Q: What does r2SCAN give for La$_{2}$HfN$_{2}$Se$_{2}$ (I4/mmm)?
A: The ⟨V$_{Bader}$⟩(La) is 20.0 Å^3, the ⟨V$_{Bader}$⟩(Hf) is 10.8 Å^3, the ⟨V$_{Bader}$⟩(N) is 14.1 Å^3 and the ⟨V$_{Bader}$⟩(Se) is 30.9 Å^3.

Q: What does r²SCAN+rVV10 with HSE06 band edges give for an As vacancy in MgSnAsP (I2$_{1}$2$_{1}$2$_{1}$)?
A: The ZPL (h⁺ capture at q = -1) is 0.86 eV, the E$_{rel}$ (h⁺ capture at q = -1) is 0.26 eV, the avg. phonon energy (h⁺ capture at q = -1) is 17 meV, the lower bound to the Huang-Rhys S factor for hole capture at a centre in charge state -1 is 15.9, the ΔE$_{b}$ (classical, nonradiative hole capture, q = -1) is 0.34 eV and the emission maximum assuming radiative hole capture by a center of charge -1 is 0.60 eV.

Task: estimate the r2SCAN result for RbScSn$_{2}$F$_{8}$ (P$\bar{1}$).
Answer: calculated smallest direct gap 3.78 eV and calculated SOC-corrected band gap 3.40 eV

Q: What does r²SCAN+U give for Sr$_{2}$CuRuO$_{6}$ (I4/m)?
A: The absolute value of the nuclear quadrupole coupling constant of copper is 94.3 MHz, the frequency of the uppermost Cu NQR line is 47.1 MHz, the electric field gradient V$_{zz}$ at Ru is -5.89 ×10²¹ V/m², the η$_{Q}$(Ru) is 0.00, the absolute value of the nuclear quadrupole coupling constant of ruthenium is 65.6 MHz and the frequency of the uppermost Ru NQR line is 19.7 MHz.

Q: What does r²SCAN+rVV10 shifted to the HSE06 gap give for NpSe$_{2}$BrCl (P$\bar{1}$)?
A: The RI at 589 nm (vibration direction 30° from b) is 1.92, the refractive index at 15° from [001] at a wavelength of 589 nm is 2.33 and the refractive index at 589 nm in a direction 26° from the a axis is 2.59.

Q: What does r2SCAN give for HfAgAu$_{6}$ (C2/m)?
A: The real part of the dielectric constant at a wavelength of 633 nm is -2.5 and the imaginary permittivity ε″ at 633 nm is 18.

Q: What does PET-MAD (a learned potential that was trained on r²SCAN), at its own relaxed structure and not DFT's give for C54-titanium disilicide?
A: The E$_{form}$ is -0.5 eV per atom.
Experimentally, it has a formation enthalpy of -0.62 eV/atom (orthorhombic).

Q: What does r2SCAN give for a neutral W vacancy (site 3 of 3) in NbW$_{6}$Mo (P4/mmm) (32-atom simulation cell)?
A: The mean radial displacement of the defect's first coordination shell (positive outward) is -0.032 Å and the max. displacement of host atoms is 0.093 Å.